Simulation summary

* C11H16N4O5 (space group P21): r²SCAN+rVV10 ΔE_hull 143 meV/atom, cohesive energy 4.74 eV/atom, density 1.50 g/cc
* SrMnSn2Br8 (space group P2/m, no. 10): r²SCAN+U+rVV10 ΔE_hull 65 meV/atom, density 4.29 g/cc, formation energy E_f calculated with spin–orbit coupling (SOC) -1.264 eV/atom
* Y2AgAuSe4 (space group P-6m2): r²SCAN+rVV10 ΔE_hull 136 meV/atom, cohesive energy 4.59 eV/atom, density 5.55 g/cc, formation energy E_f calculated with spin–orbit coupling (SOC) -1.272 eV/atom
* MnFe3S4 (space group P-43m, no. 215): r2SCAN ΔE_hull 98 meV/atom, cohesive energy 4.22 eV/atom, density 3.66 g/cc
* SrFe(SeO4)2 (space group P-1, no. 2): r²SCAN+U ΔE_hull 94 meV/atom, density 4.57 g/cc
* RbKPtS2 (space group Imm2, no. 44): r²SCAN+rVV10 ΔE_hull 6 meV/atom, cohesive energy 3.91 eV/atom, density 5.14 g/cc, formation energy E_f calculated with spin–orbit coupling (SOC) -1.094 eV/atom
* Er2Mn2O7 pyrochlore: r²SCAN+U (remark: 4f levels left out) ΔE_hull 0.0 meV/atom, density 7.74 g/cc, net magnetic moment excluding 4f moments 6 μB per formula unit
* germanium diselenide (space group Fdd2, no. 43): r²SCAN+rVV10 ΔE_hull 11 meV/atom, cohesive energy 3.44 eV/atom, density 4.38 g/cc; vs expt.: GeSe2 (orthorhombic): density 4.345 g/cm³; GeSe2 (phase not stated): cohesive energy 3.14 eV per atom (heats of formation)
* Bi2NiInO6 (space group Pc, no. 7): r²SCAN+U ΔE_hull 81 meV/atom, density 8.92 g/cc, formation energy E_f calculated with spin–orbit coupling (SOC) -1.266 eV/atom
* C4H12AgCsN2O8S4 (space group C2/c): r²SCAN+rVV10 ΔE_hull 248 meV/atom, cohesive energy 3.98 eV/atom, density 2.64 g/cc
* Ba3Y2WO9 (space group P-3m1, no. 164): r2SCAN ΔE_hull 0.0 meV/atom, cohesive energy 6.46 eV/atom, density 6.54 g/cc, formation energy E_f calculated with spin–orbit coupling (SOC) -3.263 eV/atom
* red bronze KMo3O9 (space group C2/m): r²SCAN+U ΔE_hull 20 meV/atom, density 4.35 g/cc